With r2SCAN, we obtain for CaPd2Ag3 [P6/mmm] an interband ε2 (3 eV) of 9.4 and an interband ε2 (5 eV) of 3.7. Calculations on CoNi3 [P63/mmc] with r2SCAN yield an interband ε2 (0.5 eV) of 51, an interband ε2 (0.75 eV) of 31, an interband ε2 (1 eV) of 41, an interband ε2 (1.25 eV) of 36, an interband ε2 (1.5 eV) of 38 and an interband ε2 (2 eV) of 26. Calculations on Y3LuS4 [C2/m, #12] with r2SCAN yield an interband ε2 (0.5 eV) of 24, an interband ε2 (0.75 eV) of 6.2, an interband ε2 (1 eV) of 3.0, an interband ε2 (1.25 eV) of 2.2, an interband ε2 (1.5 eV) of 1.7 and an interband ε2 (2 eV) of 1.3. With r2SCAN, we obtain for Ga3ZnTi4 [Fmmm, #69] an interband ε2 (3 eV) of 12 and an interband ε2 (5 eV) of 13. With r2SCAN, we obtain for Ta4BC [P2/m] an interband ε2 (3 eV) of 17 and an interband ε2 (5 eV) of 11. With r2SCAN, we obtain for CuPd3La2Ge4 [P-4m2, #115] an interband ε2 (3 eV) of 8.2 and an interband ε2 (5 eV) of 7.6. With r2SCAN, we obtain for Ni6LaAs4 [P-6m2, #187] an interband ε2 (0.5 eV) of 99, an interband ε2 (0.75 eV) of 46, an interband ε2 (1 eV) of 28, an interband ε2 (1.25 eV) of 18, an interband ε2 (1.5 eV) of 17 and an interband ε2 (2 eV) of 16. With r2SCAN, we obtain for Al2ZnAgSc4 [R-3m, #166] an interband ε2 (3 eV) of 12 and an interband ε2 (5 eV) of 6.6. With r2SCAN, we obtain for Y2AuSn [P21/m] an interband ε2 (0.5 eV) of 38, an interband ε2 (0.75 eV) of 14, an interband ε2 (1 eV) of 14, an interband ε2 (1.25 eV) of 17, an interband ε2 (1.5 eV) of 22 and an interband ε2 (2 eV) of 17. With r2SCAN, we obtain for Y4C2BiSb [P-6m2, #187] an interband ε2 (3 eV) of 7.1 and an interband ε2 (5 eV) of 8.1. With r2SCAN, we obtain for In2Zn2Ba [I4/mmm, #139] an interband ε2 (3 eV) of 13 and an interband ε2 (5 eV) of 4.6. With r2SCAN, we obtain for Sc3Ni2Al4 [P-6] an interband ε2 (3 eV) of 14 and an interband ε2 (5 eV) of 8.7. Calculations on TiRhPdCu [Pmmm] with r2SCAN yield an interband ε2 (3 eV) of 21 and an interband ε2 (5 eV) of 6.8. With r2SCAN, we obtain for IrMg2 [Cmcm, #63] an interband ε2 (0.5 eV) of 9.9, an interband ε2 (0.75 eV) of 10, an interband ε2 (1 eV) of 22, an interband ε2 (1.25 eV) of 26, an interband ε2 (1.5 eV) of 23 and an interband ε2 (2 eV) of 19. With r2SCAN, we obtain for SnGaAu4Sb2 [I4/mmm, #139] an interband ε2 (3 eV) of 6.8 and an interband ε2 (5 eV) of 3.2. With r2SCAN, we obtain for AuYLa [Amm2, #38] an interband ε2 (3 eV) of 8.3 and an interband ε2 (5 eV) of 5.2. With r2SCAN, we obtain for Zn4VNb [F-43m, #216] an interband ε2 (0.5 eV) of 50, an interband ε2 (0.75 eV) of 49, an interband ε2 (1 eV) of 32, an interband ε2 (1.25 eV) of 25, an interband ε2 (1.5 eV) of 28 and an interband ε2 (2 eV) of 27. Calculations on Au6Cu5Sb [P2/m, #10] with r2SCAN yield an interband ε2 (0.5 eV) of 146, an interband ε2 (0.75 eV) of 79, an interband ε2 (1 eV) of 46, an interband ε2 (1.25 eV) of 28, an interband ε2 (1.5 eV) of 17 and an interband ε2 (2 eV) of 12. Calculations on CuZr4Mg [P4/mmm, #123] with r2SCAN yield an interband ε2 (3 eV) of 15 and an interband ε2 (5 eV) of 7.1. Calculations on IrSc2Ge [P21/m, #11] with r2SCAN yield an interband ε2 (3 eV) of 14 and an interband ε2 (5 eV) of 12. With r2SCAN, we obtain for CrTa2B2 [P4/mbm, #127] an interband ε2 (0.5 eV) of 50, an interband ε2 (0.75 eV) of 48, an interband ε2 (1 eV) of 48, an interband ε2 (1.25 eV) of 46, an interband ε2 (1.5 eV) of 32 and an interband ε2 (2 eV) of 22. With r2SCAN, we obtain for Ni4ScAs2 [P42/mnm, #136] an interband ε2 (0.5 eV) of 104, an interband ε2 (0.75 eV) of 57, an interband ε2 (1 eV) of 32, an interband ε2 (1.25 eV) of 24, an interband ε2 (1.5 eV) of 20 and an interband ε2 (2 eV) of 13. With r2SCAN, we obtain for Ga2AuCuLa [Imm2, #44] an interband ε2 (3 eV) of 8.8 and an interband ε2 (5 eV) of 7.1. With r2SCAN, we obtain for Ag2Ga2Bi [P4/mbm] an interband ε2 (0.5 eV) of 133, an interband ε2 (0.75 eV) of 107, an interband ε2 (1 eV) of 77, an interband ε2 (1.25 eV) of 55, an interband ε2 (1.5 eV) of 39 and an interband ε2 (2 eV) of 24.